First-principles data

DFT-r2SCAN predicts that orthorhombic Sn₄CdK₂ (space group Imm2) has a high-frequency dielectric constant of 10.76.
DFT-r2SCAN predicts that Li2ZrTeO6 (space group R3) has a high-frequency dielectric constant of 3.97, a lowest Γ-point optical vibrational wavenumber of 178 cm-1 and a wavenumber of the highest vibrational mode at the Brillouin zone center with TO–LO splitting of 831 cm-1.
DFT-HSE06 predicts that trigonal HfRb₂F₆ (space group P3̄m1) has a high-frequency dielectric constant of 2.02, a lowest Γ-point optical vibrational wavenumber of -23 cm-1 and a wavenumber of the highest vibrational mode at the Brillouin zone center with TO–LO splitting of 587 cm-1.
DFT-r2SCAN gives Na2MoO4 (space group Fddd) a high-frequency dielectric constant of 2.65, a lowest optical phonon frequency of 33 cm-1, a wavenumber of the highest vibrational mode at the Brillouin zone center with TO–LO splitting of 918 cm-1 and a frequency of Na vibrating in phase with its periodic images of 180 cm-1.
DFT-r2SCAN gives hexagonal AgKTe (space group P6₃/mmc) a high-frequency dielectric constant of 6.68.
DFT-r2SCAN gives cubic ReTeS (space group F4̄3m) a high-frequency dielectric constant of 15.48.
DFT-r2SCAN predicts that Ca(BF4)F (space group C2/c) has a high-frequency dielectric constant of 1.81.
DFT-r2SCAN gives AgBiI4 (space group Imma) a high-frequency dielectric constant of 5.98.
DFT-r2SCAN predicts that orthorhombic MgSiF₆ (space group Imma) has a high-frequency dielectric constant of 1.65.
DFT-r2SCAN predicts that Li2HgSeI2 (space group Cmc21) has a high-frequency dielectric constant of 4.13.
DFT-r2SCAN gives Na4Cu2OTe2 (space group I4/mmm) a high-frequency dielectric constant of 4.31, a lowest optical phonon frequency of -111 cm-1 and a wavenumber of the highest vibrational mode at the Brillouin zone center with TO–LO splitting of 805 cm-1.
DFT-r2SCAN gives monoclinic Ta₂ScTbO₈ (space group P2) a high-frequency dielectric constant of 4.49, a lowest Γ-point optical vibrational wavenumber of 77 cm-1, a wavenumber of the highest vibrational mode at the Brillouin zone center with TO–LO splitting of 826 cm-1 and a mean wavenumber of the polar vibrational modes of 135 cm-1.
DFT-r2SCAN predicts that tetragonal TlBC₄N₄ (space group I4₁/a) has a high-frequency dielectric constant of 2.67, a lowest Γ-point optical vibrational wavenumber of 39 cm-1 and a wavenumber of the highest vibrational mode at the Brillouin zone center with TO–LO splitting of 2289 cm-1.
DFT-r2SCAN gives double perovskite TiMgLa₂O₆ a high-frequency dielectric constant of 4.81, a lowest optical phonon frequency of 87 cm-1 and a wavenumber of the highest vibrational mode at the Brillouin zone center with TO–LO splitting of 711 cm-1.
DFT-r2SCAN predicts that CsLaF4 (space group P4/mmm) has a high-frequency dielectric constant of 2.34, a lowest Γ-point optical vibrational wavenumber of 68 cm-1 and a wavenumber of the highest vibrational mode at the Brillouin zone center with TO–LO splitting of 380 cm-1.
DFT-PBEsol gives orthorhombic LuLaPbS₄ (space group Pnma) a high-frequency dielectric constant of 8.72, a lowest Γ-point optical vibrational wavenumber of 32 cm-1, a wavenumber of the highest vibrational mode at the Brillouin zone center with TO–LO splitting of 313 cm-1 and a mean wavenumber of the polar vibrational modes of 114 cm-1.
DFT-r2SCAN predicts that orthorhombic PbSCNCl (space group Pnma) has a high-frequency dielectric constant of 4.90, a lowest Γ-point optical vibrational wavenumber of 24 cm-1 and a wavenumber of the highest vibrational mode at the Brillouin zone center with TO–LO splitting of 2130 cm-1.
DFT-r2SCAN gives KPbF3 (space group R3c) a high-frequency dielectric constant of 2.60, a lowest Γ-point optical vibrational wavenumber of 73 cm-1, a wavenumber of the highest vibrational mode at the Brillouin zone center with TO–LO splitting of 382 cm-1 and a mean wavenumber of the polar vibrational modes of 154 cm-1.
DFT-r2SCAN predicts that triclinic MoLiS₂ (space group P1̄) has a high-frequency dielectric constant of 11.68.
DFT-r2SCAN predicts that K3VO4 (space group I-42m) has a high-frequency dielectric constant of 2.48, a lowest Γ-point optical vibrational wavenumber of 58 cm-1, a wavenumber of the highest vibrational mode at the Brillouin zone center with TO–LO splitting of 862 cm-1 and a mean wavenumber of the polar vibrational modes of 125 cm-1.
DFT-r2SCAN predicts that monoclinic BeB₂Se₄ (space group Pc) has a high-frequency dielectric constant of 6.91, a lowest Γ-point optical vibrational wavenumber of 101 cm-1, a wavenumber of the highest vibrational mode at the Brillouin zone center with TO–LO splitting of 658 cm-1 and a polar coupling factor 1/ε(∞) − 1/ε(0) of 0.0212.
DFT-r2SCAN predicts that orthorhombic Th₂CN₄ (space group Immm) has a high-frequency dielectric constant of 4.72, a lowest Γ-point optical vibrational wavenumber of 78 cm-1, a wavenumber of the highest vibrational mode at the Brillouin zone center with TO–LO splitting of 2194 cm-1 and a mean wavenumber of the polar vibrational modes of 260 cm-1.